{"formula": "trigonal SnHf4S3Se7", "sg": "P3m1", "case": "phosphorus incorporated on the selenium sublattice (P(Se)) (site 1 of 7), 14.3% P substitution", "xc": "rVV10", "theoretical gap between filled and empty levels [eV]": 0.000}
{"formula": "PdAu2Ga8", "sg": "C2/m", "xc": "r²SCAN", "colour CIELAB (L*)": 89, "colour CIELAB (a*)": 2, "colour CIELAB (b*)": 2, "colour CIELAB (C*)": 3}
{"formula": "trigonal neodymium sesquioxide", "sg": "P-3m1", "xc": "r²SCAN", "remark": "doubtful: the cell isn't fully relaxed", "net moment [μB per atom]": 1.20}
{"formula": "CsK3Cl4", "sg": "Cmmm", "case": "+1.5% biaxial strain in the (010) plane", "xc": "GGA-PBEsol", "lowest optical phonon at the zone centre (negative if imaginary) [cm⁻¹]": 45.28}
{"formula": "Co2Si", "sg": "Pbcm", "xc": "r²SCAN", "log moment slope with log volume": 1.38, "hydrostatic bulk modulus [GPa]": 201}
{"formula": "cubic GaCuPtMg", "sg": "F-43m", "xc": "GGA-PBEsol", "remark": "without LO-TO splitting", "top optical phonon [cm⁻¹]": 298}
{"formula": "ZnSnSb2", "sg": "I-42d", "case": "(001) surface, ending in half a plane of Sb over ZnSn, from the bulk band edges", "xc": "r2SCAN+rVV10", "surface ionization energy [eV]": 4.64}
{"formula": "monoclinic Cd2Cu2Ba2S5", "sg": "C2/m", "case": "T = 300 K", "xc": "r²SCAN", "median speed (heat carriers along the best direction) [km/s]": 1.4, "median lifetime (heat carriers along the best direction) [ps]": 6.2}
{"formula": "monoclinic lithium zirconium oxide", "sg": "C2/c", "case": "electron carriers", "xc": "HSE06 + SOC", "highest power factor over relaxation time (300 K) [×10¹⁰ W/(m K² s)]": 8.9, "highest power factor over relaxation time (600 K) [×10¹⁰ W/(m K² s)]": 26, "highest power factor over relaxation time (900 K) [×10¹⁰ W/(m K² s)]": 44}
{"formula": "CdSe(10-10) (P6_3mc) deposited on Te2SO7(010) (Pmn2_1)", "xc": "r2SCAN+rVV10", "work of separation [J/m²]": 0.13, "shortest distance across [Å]": 3.13, "interface dipole [eV]": 0.20}
{"formula": "Y6Ru2Al", "sg": "Immm", "xc": "r²SCAN", "states at the Fermi level [per eV per atom]": 0.86}
{"formula": "Nb-1212 (NbCu2GdSr2O8)", "sg": "I4/mcm", "xc": "r²SCAN", "bulk over shear modulus": 1.82, "longitudinal sound speed [km/s]": 6.19, "transverse sound speed [km/s]": 3.49, "mean sound speed [km/s]": 3.88, "Debye temperature [K]": 499, "minimum lattice thermal conductivity [W/(m K)]": 1.4}
{"formula": "Mg4Nb2O9(0001) (P-3c1) deposited on AlN(10-10) (P6_3mc)", "xc": "r2SCAN+rVV10", "work of separation [J/m²]": 1.99, "shortest distance across [Å]": 1.86, "interface dipole [eV]": -2.23}
{"formula": "orthorhombic SnSr3Se4", "sg": "Pmm2", "xc": "r2SCAN+rVV10 and r2SCAN", "strongest Raman line [cm-1]": 64, "strongest Raman line percent of area": 51, "strongest Raman line efficiency [×10⁻⁹ per cm per sr]": 49000, "total Raman efficiency [×10⁻⁹ per cm per sr]": 96000, "mean electronic permittivity": 7.51}
{"formula": "Cr2Ru3Al", "sg": "P-3m1", "case": "(10-13) surface", "xc": "r²SCAN", "surface energy [J/m²]": 2.71}
{"formula": "La2AgAu", "sg": "Pmn21", "xc": "r²SCAN", "nearest neighbours (Ag–Au) [Å]": 3.03, "nearest neighbours (La–Ag) [Å]": 3.17, "nearest neighbours (La–Au) [Å]": 3.18}
{"formula": "cubic silver tetrathioarsenate", "sg": "P-43n", "xc": "HSE", "theoretical least direct gap [eV]": 1.39, "theoretical band gap with spin-orbit coupling [eV]": 1.38}
{"formula": "C19H14Cl2N2O", "sg": "P-1", "xc": "r2SCAN+rVV10 shifted to the HSE06 gap", "theoretical onset above band gap [eV]": 0.03, "onset of direct absorption at 10 per μm [eV]": 2.67, "direct absorption at 589 nm [per μm]": 0.00, "efficiency of an ideal solar cell 0.5 μm thick by direct absorption [%]": 9.1}
{"formula": "Cu7Ge2", "sg": "Im-3m", "xc": "r²SCAN", "energy of formation [eV per atom]": 0.06}
{"formula": "orthorhombic Be2HgTe3", "sg": "Fdd2", "case": "temperature: 900, bands: hse06, carriers: holes, doping: 19", "xc": "strained cells' stresses (r2SCAN)", "longitudinal modulus, as AMSET was given it [GPa]": 90}
{"formula": "triclinic TiCuPS5", "sg": "P-1", "xc": "r2SCAN+rVV10 shifted to the HSE06 gap", "theoretical onset above band gap [eV]": 0.39, "onset of direct absorption at 10 per μm [eV]": 2.21, "direct absorption at 589 nm [per μm]": 3.2, "efficiency of an ideal solar cell 0.5 μm thick by direct absorption [%]": 22.4}
{"formula": "orthorhombic AcErO3", "sg": "Pnma", "xc": "r2SCAN shifted to the HSE06 gap", "remark": "4f levels left out", "onset of direct absorption at 1 per μm [eV]": 6.03, "theoretical onset above band gap [eV]": 0.15, "onset of direct absorption at 10 per μm [eV]": 6.66, "direct absorption at 589 nm [per μm]": 0.00, "efficiency of an ideal solar cell 0.5 μm thick by direct absorption [%]": 0.0}
{"formula": "Mg2AuIn8", "sg": "P4/mmm", "xc": "r²SCAN", "interband ε2 (0.5 eV)": 179, "interband ε2 (0.75 eV)": 103, "interband ε2 (1 eV)": 58, "interband ε2 (1.25 eV)": 50, "interband ε2 (1.5 eV)": 40, "interband ε2 (2 eV)": 17}
{"formula": "monoclinic PaCs2Br2Cl4", "sg": "C2/m", "xc": "r2SCAN+rVV10", "bulk over shear modulus": 2.09, "longitudinal sound speed [km/s]": 2.53, "transverse sound speed [km/s]": 1.37, "mean sound speed [km/s]": 1.53, "Debye temperature [K]": 141, "minimum lattice thermal conductivity [W/(m K)]": 0.28}
{"formula": "In2CrTiF8", "sg": "P-1", "xc": "r2SCAN+U+rVV10", "energy above hull [meV/atom]": 0.0, "density [g/cm³]": 4.66}
{"formula": "Y3Ge3Si2", "sg": "P-62m", "xc": "r²SCAN", "interband ε2 (0.5 eV)": 57, "interband ε2 (0.75 eV)": 30, "interband ε2 (1 eV)": 28, "interband ε2 (1.25 eV)": 23, "interband ε2 (1.5 eV)": 27, "interband ε2 (2 eV)": 24}
{"formula": "La3Rh4P4", "sg": "Immm", "xc": "r²SCAN", "unscreened plasma energy of free electrons [eV]": 2.34, "least unscreened plasma energy over polarisations [eV]": 2.22, "lowest plasmon [eV]": 15.57, "sunlight absorbed by an opaque piece [%]": 53, "daylight through a 10 nm film [%]": 27, "width of hyperbolic range [eV]": 0.00}
{"formula": "Sc2Ir2Al", "sg": "Immm", "xc": "GGA-PBEsol", "theoretical band gap [eV]": 0.00}
{"formula": "tetragonal Pt4Mg5Ge", "sg": "P4/mmm", "xc": "r²SCAN", "theoretical band gap with spin-orbit coupling [eV]": 0.00}
{"formula": "MnRh6Al5", "sg": "Cmmm", "xc": "r²SCAN", "elastic constant (C11) [GPa]": 366, "elastic constant (C12) [GPa]": 122, "elastic constant (C13) [GPa]": 138, "elastic constant (C22) [GPa]": 368, "elastic constant (C23) [GPa]": 136, "elastic constant (C33) [GPa]": 352}
{"formula": "C15 Zn2Zr(100) surface", "case": "terminated by a half layer of Zn over Zr", "xc": "r²SCAN", "surface energy [J/m²]": 1.82}
{"formula": "orthorhombic Be4Pt5Ca2", "sg": "Fmmm", "xc": "r²SCAN", "absorption of a small sphere in water (400 to 700 nm) [μm²/μm³]": 20, "absorption of a small sphere in water (700 to 1350 nm) [μm²/μm³]": 3.5}